Compound; Symmetry; Functional; Remark; Conventional cell volume [Å³]; Number of atoms in the cell
LaFeAl2O6; P4/mmm; SevenNet-0 (machine-learned potential); not the ground state; 104.5; 10